Simulation summary

According to HSE06 hybrid DFT, a nitrogen–hydrogen defect pair (N_i–H_i) in wurtzite gallium nitride in P63mc (remark: shallow levels aren't counted) has a highest stable charge of 2 e and a lowest stable charge of 0 e.